Formula & Space group & Theory & Result \\
\hline
monoclinic CaZn3O4 & Cm & r²SCAN & hole mass (along b) 1.9 m_e; hole mass (along [10−1]) 3.3 m_e; hole mass (at 20° from the normal to the ab plane) 8.1 m_e \\
rhombohedral AuGaS2 & R-3m & r²SCAN & hole mass (in the ab plane) 0.60 m_e; hole mass (along c) 0.50 m_e \\
rhombohedral Na4Np3PuS8 & R-3m & r²SCAN & hole mass (in the ab plane) 1.0 m_e \\
orthorhombic copper tetracyanonickelate & Cmcm & r2SCAN+rVV10 & hole mass (along c) 2.0 m_e \\
tetragonal AgCuVO4 & I-4 & r²SCAN & hole mass (in the ab plane) 2.6 m_e; hole mass (along c) 13 m_e \\
orthorhombic CsNbWO6 & Imma & r²SCAN & hole mass (along b) 1.4 m_e; hole mass (along c) 2.6 m_e; hole mass (along a) 4.8 m_e \\
trigonal KVSbI6 & P312 & r2SCAN+U+rVV10 & hole mass (in the ab plane) 4.9 m_e; hole mass (along c) 2.8 m_e \\
tetragonal Ac2MgN2I2 & I4/mmm & r2SCAN+rVV10 & hole mass (in the ab plane) 0.68 m_e \\
tetragonal NaCuIn2Se4 & I-4 & r2SCAN+rVV10 & hole mass (in the ab plane) 1.4 m_e; hole mass (along c) 0.90 m_e \\
rhombohedral Ba3V2Se8 & R-3m & r2SCAN+rVV10 & hole mass (in the ab plane) 0.34 m_e \\
orthorhombic C5H5BrClN & Pca2_1 & r2SCAN+rVV10 & hole mass (along b) 2.6 m_e; hole mass (along c) 38 m_e; hole mass (along a) 45 m_e \\
hexagonal Hg3AsS4Cl & P6_3mc & r²SCAN & hole mass (in the ab plane) 8.0 m_e; hole mass (along c) 0.78 m_e \\
InI & Cmcm & r2SCAN+rVV10 & hole mass (along c) 0.12 m_e; hole mass (along a) 0.42 m_e; hole mass (along b) 0.68 m_e \\
Cs2UO2(P2O7) & Pmmn & r²SCAN & hole mass (along b) 4.7 m_e; hole mass (along a) 11 m_e; hole mass (along c) 13 m_e \\
RbPuV2O8 & C2/m & r²SCAN & hole mass (along b) 1.2 m_e; hole mass (along a) 6.6 m_e \\
triclinic C26H26Cu2N8O8 & P-1 & r2SCAN+rVV10 & hole mass (along [01−1]) 1.8 m_e \\
rhombohedral Sr6YGa(BO3)6 & R-3 & r²SCAN & hole mass (in the ab plane) 19 m_e; hole mass (along c) 30 m_e \\
trigonal Ba3SrGe2O8 & P-3m1 & r²SCAN & hole mass (in the ab plane) 11 m_e; hole mass (along c) 3.1 m_e \\
monoclinic Cs2Ca2P6O18·2H2O & P2_1/c & r²SCAN & hole mass (at 8° from c) 24 m_e; hole mass (along b) 26 m_e \\
C14H12O5 & P-1 & r2SCAN+rVV10 & hole mass (at 11° from [110]) 1.6 m_e; hole mass (at 11° from [1−10]) 2.3 m_e \\
AsTeSe2 & P1 & r2SCAN+rVV10 & hole mass (at 33° from [11−1]) 0.59 m_e; hole mass (at 25° from b) 1.4 m_e; hole mass (at 11° from [111]) 2.1 m_e \\
monoclinic CH3NH3AsO2·H2O & P2_1 & r2SCAN+rVV10 & hole mass (along a) 1.3 m_e; hole mass (along b) 1.4 m_e \\
rhombohedral Ag6NiF8 & R-3 & r2SCAN+U & hole mass (in the ab plane) 5.8 m_e; hole mass (along c) 6.5 m_e \\
rhombohedral ZnMoF6 & R-3 & r2SCAN+U & hole mass (in the ab plane) 7.2 m_e; hole mass (along c) 10 m_e \\